Computed values

DFT-PBEsol run on Na3VS2Se2 (Cmm2) finished: electron band mass = 2.84 mₑ
DFT-r2SCAN run on Fe3Se4 (C2/m) finished: elastic constant C44 = 34.0 GPa, elastic constant C55 = 20.2 GPa, elastic constant C66 = 11.8 GPa, elastic constant C15 = 7.5 GPa, elastic constant C25 = 11.7 GPa, elastic constant C35 = 25.0 GPa
r2SCAN+rVV10 run on Pt5Se4(001) grown on Gd3BiO3(100) (remark: this method failed a lab check: work of separation) finished: work of separation W_sep = 1.55 J/m2
DFT-r2SCAN run on MnCrN2 (P6_3/mmc) finished: plasma frequency = 2.31 eV, RMS Fermi velocity = 2.80 ×10⁵ m/s, electrical resistivity times electron MFP = 26.4 ×10⁻¹⁶ Ω m², smallest intraband plasma frequency = 2.06 eV, ħω_p (max) = 2.43 eV, ρλ product along the best axis = 23.5 ×10⁻¹⁶ Ω m²
DFT-r2SCAN run on Ba2Au3GaSn4 (P-4m2) finished: EFG V_zz (Ba) = 4.03 ×10²¹ V/m², η of the EFG at Ba = 0.92, modulus of the barium nuclear quadrupole coupling e²Qq/h = 23.0 MHz, highest Ba NQR frequency = 13.0 MHz, EFG V_zz (Ga) = -5.79 ×10²¹ V/m², η of the EFG at Ga = 0.00
r2SCAN+rVV10 run on Ca2NiSi (R3m) finished: centre-to-centre layer separation in the crystal = 7.55 angstrom, shortest distance between atoms in adjacent layers = 4.34 angstrom
r2SCAN+rVV10 run on K2MnZr2Se6 (C2/m) finished: heat of formation = -1.48 eV per atom
DFT-HSE06 run on SrRh(PO4)2 (C2/m) finished: calculated minimum vertical gap between the valence and conduction bands = 1.58 eV